Ag5Ba2Ga3 (P-4m2, #115) | r²SCAN | unscreened plasma energy of free electrons: 4.04 eV | least unscreened plasma energy over polarisations: 2.87 eV | lowest plasmon: 8.95 eV | plasmonic quality −ε1/ε2 at 633 nm: 0.82 | sunlight absorbed by an opaque piece: 34 % | daylight through a 10 nm film: 29 %
As2Se3 (R-3m, #166) | r2SCAN+rVV10 | shear modulus: 26 GPa | Young's modulus: 64 GPa [observed: As2Se3 (amorphous): shear modulus 6.87 GPa (glass, listed for glass transition range); As2Se3 (amorphous, glass): Young's modulus 18.3 GPa]
CaCl4Sn (C2/m, #12) | TASK (remark: doubtful) | hole mass (harmonic mean over directions): 1.262 m_e
CuAlGeS4 (I-4), at 300 K | r²SCAN | cubic forces at classical thermal displacements percent of harmonic: 18 | four phonon percent of heat carrying phonons scattering: 11 | tunnelling percent of conductivity: 1